Calculated properties

Formula  Space group  Case  Theory  Result
PbCdSe2  P4/mmm  -  MS-B86bl  computed energy gap 0.00 eV
hexagonal BN(0001)/YAlO3(110) interface  -  -  r²SCAN+rVV10  ideal work of separation 0.39 J/m^2; minimum interfacial distance 2.67 Å; dipole potential step across the interface -0.28 eV
Ba6Pd2Au  C2/m  -  r²SCAN+rVV10  μ_0M 0.017 T; Fermi-level spin polarization 27 %
YAl3I12  R3c  -  r²SCAN+rVV10  volume 40.2 Å³ per atom
trigonal TlPbVCl6  P312  -  r²SCAN+SOC  spin magnetisation 0.09 T
ZnHg3Se4  Cm  -  Stillinger-Weber (force field)  volume 26.7 Å³ per atom
trigonal NaAgRhCl6  P-31c  -  DFT (r2SCAN)  orbital-resolved DOS at E_F for Ag 4d (eV⁻¹ per Ag atom) 0.47; orbital-resolved DOS at E_F for Rh 4d (eV⁻¹ per Rh atom) 1.74; orbital-resolved DOS at E_F for Cl 3p (eV⁻¹ per Cl atom) 0.38
orthorhombic Rb2AuF  Pnma  -  r²SCAN+rVV10  zz component of the F electric-field-gradient tensor in its principal axis system -0.33 ×10²¹ V/m²; (V_xx − V_yy)/V_zz at the F site 0.34
cubic Rb2LiNiF6  Fm-3m  spin-polarized, FM  DFT-LDA  net magnetization 0.10 μ_B/atom
RbSb3Se5  P21/c  -  r²SCAN+rVV10  bulk modulus K 21 GPa
LaPt5  P6/mmm  -  DFT (r2SCAN)  intrinsic resistivity at 300 K 22.0 μΩ·cm
Pd5In3–GaN(0001) interface  -  -  DFT (r2SCAN)  interfacial energy 1.75 J/m^2